Simulation summary

Compound	Space group	Method	Result
NbIr3(110) (Pm-3m) on a tungsten carbide (10-10) (P-6m2) substrate, coincidence cell 3	-	r2SCAN+rVV10	work of separation 5.45 J/m²; shortest distance across 1.94 Å; contact potential -0.902 eV
RbFe(SO4)2	C2/m	r2SCAN+U	hole mass (along b) 5.0 m_e; hole mass (at 16° from a) 5.2 m_e; hole mass (at 16° from the normal to the ab plane) 22 m_e